| compound | symmetry | method | result |
|---|---|---|---|
| MgCo<sub>2</sub>Al<sub>6</sub>O<sub>12</sub> | I4<sub>1</sub>/amd, no. 141 | r²SCAN+U+rVV10 | modulus of rigidity (G) 102 GPa; Young's modulus 263 GPa |
| K2SO4 | Pnma | r²SCAN shifted to the HSE06 gap | E<sub>onset</sub> (direct absorption, α = 1/μm) 9.00 eV; calculated optical absorption onset relative to E<sub>g</sub> 1.63 eV; E<sub>onset</sub> (direct absorption, α = 10/μm) 9.60 eV; linear absorption coefficient (direct transitions, 589 nm) 0.00 per μm; ideal solar cell efficiency for a 0.5 μm thick absorber with direct absorption only 0.0 % |